Simulation summary

[r2SCAN+D3(BJ)] Zr4InGeN2 (P-6m2), neutral Ge-on-In antisite, 32-atom cell: D(E) averaged from about 0.4 eV below to about 0.4 eV above E_F = 0.423 states/eV per atom
[r2SCAN+rVV10] amorphous Ga0.63Zn0.32Sn0.05O1.36 (remark: a learned potential made the glass): Cahill-Pohl minimum thermal conductivity at 300 K = 0.98 W/(m·K), Cahill–Pohl κ_min in the high-temperature limit = 1.1 W/(m·K), longitudinal wave velocity = 5.17 km s⁻¹, transverse acoustic velocity = 2.70 km s⁻¹
[MS0] MgZr2N (#12) (remark: doubtful): formation energy per atom = -0.93 eV per atom
[r2SCAN + spin-orbit coupling] V2MoRh (#123): vanadium orbital moment m_orb for S ∥ c = -0.003 Bohr magnetons, m_L(V) with spins along the a direction = -0.003 Bohr magnetons